MACE-MPA-0 (machine-learned potential) predicts that Cd6S5O (R3, No. 146) has a unit cell volume (hexagonal axes) of 879.7 Å³ and a number of atoms in the cell of 36.